First-principles data

- LaIrF₆ in P3̄1c: r²SCAN calculated derivative of the smallest direct gap with respect to ln V -0.33 eV, hydrostatic bulk modulus 17.4 GPa
- C₄H₁₂Br₄Se₂Te in P2₁/c: r2SCAN+rVV10 calculated derivative of the smallest direct gap with respect to ln V 0.77 eV, hydrostatic bulk modulus 9.7 GPa